Computed values

formula	symmetry	theory	remark	result
manganese phosphorus trisulfide	No. 12	optB86b-vdW	in its own antiferromagnetic order	total spin moment 0.00 μB per formula unit
Mn2Fe3Pd2Ni3	No. 123	DFT-PBEsol	another spin order may be lower	magnetic moment 17.90 μB/formula unit
Cu5Fe	No. 65	EV93	another spin order may be lower	total magnetic moment 2.86 μB per formula unit
uranium digermanide	No. 65	DFT (LDA)	other calculations of this phase find no net moment	magnetic moment 1.38 μB/formula unit
Sn3Ge	P2/c	DFT-r2SCAN	-	total spin moment per formula unit 0.00 μB
Cr5Ge3	No. 140	optB86b-vdW	in its own antiferromagnetic order	net magnetic moment 0.00 μB/formula unit
CdSnI4	No. 166	optB86b-vdW	-	net magnetic moment 0.00 μB/formula unit
ScAlZr12N16	No. 123	DFT-r2SCAN	-	total spin moment per formula unit 0.00 μB
BaCdPF	No. 129	DFT-r2SCAN	-	magnetic moment 0.00 μB/formula unit
Sr(SeCN)2	C2/c	r2SCAN+rVV10	-	total magnetic moment per formula unit 0.00 μB
Co5AgAl6	No. 65	DFT-PBEsol	another spin order may be lower	total spin moment 1.93 μB/formula unit
Pt4Ni3Ga	No. 139	DFT-PBEsol	-	total magnetic moment 2.39 μB per formula unit